Within r2SCAN+rVV10 with HSE06 band edges, a Si interstitial in tetragonal Al2SiTe [I-42d, no. 122] is found to have a luminescence band width at 300 K for capture of an electron by the defect with charge +2 of 0.31 eV.
Within r2SCAN+rVV10 with HSE06 band edges, the orthorhombic GaO2H (100)/tetragonal K2HgO2 (001) interface, coincidence cell 2 is found to have a valence band discontinuity ΔEv (positive if higher in GaO2H) of -2.50 eV and a conduction band discontinuity ΔEc (positive if higher in GaO2H) of -0.260 eV.
Within r2SCAN, ScIrAl5 [P4/mmm] is found to have an ωp of 4.74 eV, a vF,rms of 7.32 ×10⁵ m/s, a figure of merit ρ0λ of 16.5 ×10⁻¹⁶ Ω m², a smallest principal plasma frequency of 3.69 eV, a maximum plasma frequency of 5.19 eV and a ρ0λ along the best axis of 14.0 ×10⁻¹⁶ Ω m².
Within r2SCAN, tetragonal NdMg12 [I4/mmm, no. 139] is found to have a maximum phonon energy of 44 meV.
tetragonal MgTiN2 [I41/amd, no. 141] was studied in r2SCAN, where its strong-absorption edge at α = 10 × 10⁴ cm⁻¹ equals 1.985 eV, its reflectance (589 nm) equals 41.79 %, its 589 nm refractive index equals 4.516, its Im(ñ) at 589 nm equals 0.780, its 193 nm refractive index equals 1.907 and its Im(ñ) at 193 nm equals 1.551.
Within r2SCAN+U, rhombohedral ThPuBr6 [R-3, no. 148] is found to have a n(Th 6d) per atom summed over filled states of 2.0, a n(Th 5f) per atom summed over filled states of 0.6, an occupied Th 5f band center relative to the valence band maximum of -4.31 eV, a n(Pu 6d) per atom summed over filled states of 1.3, a n(Pu 5f) per atom summed over filled states of 5.9 and an occupied Pu 5f band center relative to the valence band maximum of -0.44 eV.
tetragonal La2MoO6 [I41/acd, no. 142] was studied in r2SCAN, where its lattice vibrational free energy at 50 K equals 62 meV atom⁻¹, its lattice vibrational free energy at 100 K equals 59 meV atom⁻¹, its lattice vibrational free energy at 200 K equals 48 meV atom⁻¹, its lattice vibrational free energy at 298 K equals 28 meV atom⁻¹, its lattice vibrational free energy at 600 K equals -69 meV atom⁻¹ and its lattice vibrational free energy at 1000 K equals -254 meV atom⁻¹.
monoclinic MoRh2Pt4 [C2/m, no. 12] was studied in r2SCAN, where its C44 equals 152 GPa, its C55 equals 104 GPa, its C66 equals 157 GPa, its C15 equals -16.0 GPa, its C25 equals 0.6 GPa and its C35 equals 22.3 GPa.
The C-Ga pair (C_{O}–Ga_{Zr}) in baddeleyite (ZrO2) was studied in HSE06, where its (3+/2+) triple donor level above the valence band equals 3.14 eV, its (3+/2+) triple donor level below the conduction band equals 2.07 eV, its (2+/1+) double donor level above the valence band equals 3.18 eV, its (2+/1+) double donor level below the conduction band equals 2.02 eV, its (1+/3−) transition level above the valence band equals 3.45 eV and its (1+/3−) transition level below the conduction band equals 1.76 eV.
orthorhombic Sc2Zn [Pnma, no. 62] was studied in r2SCAN, where its bare conduction-electron plasma energy Ep equals 1.66 eV, its smallest principal value of unscreened ħω_p equals 1.44 eV, its energy of the lowest plasmon mode equals 13.34 eV, its LSPR quality factor −ε′/ε″ (λ = 633 nm) equals 0.17, its total solar absorptance of an opaque surface equals 44 % and its visible light transmittance of a 10 nm film equals 29 %.
Sr2PH [P21/c] was studied in DD-RSH-CAM with spin-orbit coupling, where its theoretical band-gap energy equals 2.67 eV.
Within r2SCAN, orthorhombic KVO2(IO3)2·H2O [P212121, no. 19] is found to have a B0 of 26 GPa.
monoclinic BaAu2GeTe2Se2 [C2, no. 5] was studied in r2SCAN+rVV10 (remark: elastically unstable), where its C11 equals 54.0 GPa, its C12 equals 22.1 GPa, its C13 equals 26.0 GPa, its C22 equals 37.3 GPa, its C23 equals 20.2 GPa and its C33 equals 62.5 GPa.
tetragonal Y2CdGe2 [P4/mbm, no. 127] was studied in r2SCAN with spin–orbit coupling (remark: The undoped crystal's own electrons and holes change the coefficient by 10 μV/K or more up to 10²¹ per cm³ at 300 K, up to 10²¹ at 600 K and up to 10²¹ at 900 K, and the second set's often at heavier doping and lower temperature too. Those values, of which some even have their sign reversed, hang on the overlap, and on giving electrons and holes the same relaxation time. r2SCAN can close a real gap. HSE06 gives these bands no gap), where its Seebeck coefficient Sa of the undoped material at 300 K equals 7 μV/K, its Seebeck coefficient Sa of the undoped material at 600 K equals 16 μV/K, its Seebeck coefficient Sa of the undoped material at 900 K equals 26 μV/K, its thermoelectric power of the undoped crystal parallel to the c axis at 300 K equals -12 μV/K, its thermoelectric power of the undoped crystal parallel to the c axis at 600 K equals -18 μV/K and its thermoelectric power of the undoped crystal parallel to the c axis at 900 K equals -22 μV/K.
a Ti2In5 contact to 6H-SiC (000-1) was studied in r2SCAN, where its interfacial energy equals 1.44 J/m^2.
Within r2SCAN+rVV10, tetragonal K2MgSnS4 [I-4, no. 82] is found to have an electric field gradient Vzz at Mg of 2.07 ×10²¹ V/m², a quadrupole asymmetry parameter for magnesium of 0.00, a modulus of the magnesium nuclear quadrupole coupling e²Qq/h of 9.95 MHz, a max. NQR freq. (Mg) of 2.98 MHz, an electric field gradient Vzz at Sn of 5.93 ×10²¹ V/m² and a quadrupole asymmetry parameter for tin of 0.00.